Calculated properties

Q: What does r2SCAN give for PtPd2Sb in P4/mmm?
A: The E_hull is 86 meV per atom, the E_coh per atom is 4.40 eV per atom, the Fermi-level density of states is 0.79 per eV per atom, the bare Sommerfeld coefficient is 7.44 mJ/(mol K²), the density ρ is 13.44 g/cm³ and the E_form (SOC) is -0.270 eV per atom.

Q: What does r2SCAN give for LaNi4B4 in P42/n?
A: The E_hull is 80 meV per atom, the E_coh per atom is 5.66 eV per atom, the Fermi-level density of states is 0.33 per eV per atom, the bare Sommerfeld coefficient is 6.93 mJ/(mol K²) and the density ρ is 7.05 g/cm³.

Task: estimate the r2SCAN result for Ca4Ag3Zn in Pmm2.
Answer: E_hull 6 meV per atom, E_coh per atom 2.59 eV per atom, Fermi-level density of states 0.55 per eV per atom, bare Sommerfeld coefficient 10.40 mJ/(mol K²) and density ρ 4.28 g/cm³

Task: estimate the r2SCAN result for Ga3Mo4Zr2C3 in C2/c.
Answer: E_hull 0.0 meV per atom, E_coh per atom 5.90 eV per atom, Fermi-level density of states 0.47 per eV per atom, bare Sommerfeld coefficient 13.3 mJ/(mol K²) and density ρ 7.96 g/cm³

Task: estimate the r2SCAN result for Al12Mg16P in R3m.
Answer: E_hull 83 meV per atom, E_coh per atom 2.55 eV per atom, Fermi-level density of states 0.36 per eV per atom, bare Sommerfeld coefficient 24.6 mJ/(mol K²) and density ρ 2.18 g/cm³

Q: What does r2SCAN give for Zr4MnN2 in Cmcm?
A: The E_hull is 61 meV per atom, the E_coh per atom is 6.22 eV per atom, the Fermi-level density of states is 0.43 per eV per atom, the bare Sommerfeld coefficient is 7.14 mJ/(mol K²) and the density ρ is 6.85 g/cm³.

Task: estimate the r2SCAN result for Zr3CoNi in C2/m.
Answer: E_hull 120 meV per atom, E_coh per atom 5.48 eV per atom, Fermi-level density of states 0.82 per eV per atom, bare Sommerfeld coefficient 9.65 mJ/(mol K²) and density ρ 7.31 g/cm³

Q: What does r2SCAN+rVV10 give for Ga4AgSe7 in Pmn21?
A: The E_hull is 101 meV per atom, the E_coh per atom is 3.36 eV per atom, the Fermi-level density of states is 0.06 per eV per atom, the bare Sommerfeld coefficient is 1.8 mJ/(mol K²) and the density ρ is 4.88 g/cm³.

Task: estimate the r2SCAN result for Sr2Au4In2Al in I4/mmm.
Answer: E_hull 124 meV per atom, E_coh per atom 3.42 eV per atom, Fermi-level density of states 0.36 per eV per atom, bare Sommerfeld coefficient 7.65 mJ/(mol K²), density ρ 9.34 g/cm³ and E_form (SOC) -0.565 eV per atom

Q: What does r2SCAN give for AlCa3Li2 in P-3m1?
A: The E_hull is 16 meV per atom, the E_coh per atom is 2.27 eV per atom, the Fermi-level density of states is 0.60 per eV per atom, the bare Sommerfeld coefficient is 8.52 mJ/(mol K²) and the density ρ is 1.54 g/cm³.

Q: What does r2SCAN give for InPdYb in P-62m?
A: The E_hull is 0.0 meV per atom, the E_coh per atom is 3.67 eV per atom, the Fermi-level density of states is 0.94 per eV per atom, the bare Sommerfeld coefficient is 6.63 mJ/(mol K²), the density ρ is 10.01 g/cm³ and the E_form (SOC) is -0.841 eV per atom.

Q: What does r2SCAN give for CrLiN2 in Pna21?
A: The E_hull is 119 meV per atom, the E_coh per atom is 4.26 eV per atom, the Fermi-level density of states is 0.28 per eV per atom, the bare Sommerfeld coefficient is 2.60 mJ/(mol K²) and the density ρ is 3.30 g/cm³.

Task: estimate the r2SCAN+rVV10 result for Bi2Ga2Ca in R-3m.
Answer: E_hull 42 meV per atom, E_coh per atom 3.04 eV per atom, Fermi-level density of states 0.05 per eV per atom, bare Sommerfeld coefficient 0.60 mJ/(mol K²), density ρ 6.73 g/cm³ and E_form (SOC) -0.346 eV per atom

Q: What does r2SCAN give for GaZnCuTi in Pmmm?
A: The E_hull is 56 meV per atom, the E_coh per atom is 3.50 eV per atom, the Fermi-level density of states is 0.57 per eV per atom, the bare Sommerfeld coefficient is 5.36 mJ/(mol K²) and the density ρ is 7.23 g/cm³.

Q: What does r2SCAN give for AlLu in Pbcm?
A: The E_hull is 0.0 meV per atom, the E_coh per atom is 4.41 eV per atom, the Fermi-level density of states is 0.71 per eV per atom, the bare Sommerfeld coefficient is 3.32 mJ/(mol K²) and the density ρ is 7.70 g/cm³.

Task: estimate the r2SCAN result for ZnCo2Ti3 in P4/mmm.
Answer: E_hull 26 meV per atom, E_coh per atom 4.50 eV per atom, Fermi-level density of states 0.49 per eV per atom, bare Sommerfeld coefficient 6.84 mJ/(mol K²) and density ρ 6.46 g/cm³

Task: estimate the r2SCAN+rVV10 result for Ta3Te4S2 in P3m1.
Answer: E_hull 113 meV per atom, E_coh per atom 5.18 eV per atom, Fermi-level density of states 0.55 per eV per atom, bare Sommerfeld coefficient 11.70 mJ/(mol K²), density ρ 8.15 g/cm³ and E_form (SOC) -0.598 eV per atom

Q: What does r2SCAN+rVV10 give for SnTe3 in Cmcm?
A: The E_hull is 66 meV per atom, the E_coh per atom is 2.83 eV per atom, the Fermi-level density of states is 0.59 per eV per atom, the bare Sommerfeld coefficient is 5.56 mJ/(mol K²), the density ρ is 6.52 g/cm³ and the E_form (SOC) is -0.080 eV per atom.

Task: estimate the r2SCAN result for Zn4PtMn in Cmmm.
Answer: E_hull 45 meV per atom, E_coh per atom 2.77 eV per atom, Fermi-level density of states 0.28 per eV per atom, bare Sommerfeld coefficient 3.90 mJ/(mol K²), density ρ 9.97 g/cm³ and E_form (SOC) -0.297 eV per atom

Q: What does r2SCAN+U give for Ni2AgK3Cl9 in P-3m1?
A: The E_hull is 48 meV per atom, the Fermi-level density of states is 0.11 per eV per atom, the bare Sommerfeld coefficient is 3.9 mJ/(mol K²) and the density ρ is 3.10 g/cm³.

Q: What does r2SCAN give for Cu2Ni4Sc in I4/mmm?
A: The E_hull is 109 meV per atom, the E_coh per atom is 4.47 eV per atom, the Fermi-level density of states is 0.60 per eV per atom, the bare Sommerfeld coefficient is 9.87 mJ/(mol K²) and the density ρ is 7.92 g/cm³.

Task: estimate the r2SCAN result for Cu2ZrMg in P63/mmc.
Answer: E_hull 35 meV per atom, E_coh per atom 3.94 eV per atom, Fermi-level density of states 0.52 per eV per atom, bare Sommerfeld coefficient 4.92 mJ/(mol K²) and density ρ 6.15 g/cm³

Task: estimate the r2SCAN result for RhNb5Ta6 in Immm.
Answer: E_hull 19 meV per atom, E_coh per atom 7.23 eV per atom, Fermi-level density of states 0.93 per eV per atom, bare Sommerfeld coefficient 26.2 mJ/(mol K²), density ρ 13.03 g/cm³ and E_form (SOC) -0.126 eV per atom

Q: What does r2SCAN give for SnNi14V in P4/mmm?
A: The E_hull is 51 meV per atom, the E_coh per atom is 4.61 eV per atom, the Fermi-level density of states is 1.14 per eV per atom, the bare Sommerfeld coefficient is 43.0 mJ/(mol K²), the density ρ is 9.22 g/cm³ and the E_form (SOC) is -0.038 eV per atom.